First-principles data

compound; space group; theory; result
LaMnSi2; P2_1/m; r²SCAN; "avg. Bader vol. (La) 22.0 Å^3; avg. Bader vol. (Mn) 14.2 Å^3; avg. Bader vol. (Si) 21.0 Å^3"
BaIn2As2; P2/m; r²SCAN+rVV10; "avg. Bader vol. (Ba) 28.0 Å^3; avg. Bader vol. (In) 26.2 Å^3; avg. Bader vol. (As) 33.7 Å^3"